Simulation summary

Q: What does r2SCAN+U give for orthorhombic MnCrGeO6 (#31) (remark: the magnetic order is undecided)?
A: The net moment is 5.00 μB/formula unit.